Q: What does DFT (PBE) give for MgTe in P42/mnm?
A: The unit cell volume is 288.2 Å³, the number of formula units Z is 4 and the volume per atom is 36.02 Å³.

Task: estimate the SevenNet-0 (machine-learned potential) result for GdMnSb2O8 in P2.
Answer: cell volume V (12 atoms) 153.0 Å³ and volume per atom 12.75 Å³